Compound; Symmetry; Theory; Result
Ba2Sr4Ca3; C2/m; r²SCAN; asymmetry parameter of the electric field gradient at Ba 0.23
La2NiIr3; R-3m, #166; r²SCAN; "asymmetry parameter of the electric field gradient at La 0.00; EFG Vzz (Ni) -1.50 ×10²¹ V/m²; asymmetry parameter of the electric field gradient at Ni 0.00"
SrPd2SbAs; I4/mmm, #139; r²SCAN; "asymmetry parameter of the electric field gradient at As 0.00; modulus of the arsenic nuclear quadrupole coupling e²Qq/h 85.0 MHz; maximum arsenic nuclear quadrupole resonance (NQR) frequency 42.5 MHz"